When SOCl2·H2O [P21, No. 4] is calculated with DFT-r2SCAN, the volume of the unit cell is 253.4 Å³, the number of formula units Z is 2 and the volume per atom is 18.10 Å³.

We ran DFT-r2SCAN on Ce2PON [P3m1, No. 156] and found that its volume of the unit cell (5 atoms) is 89.35 Å³ and its volume per atom is 17.87 Å³.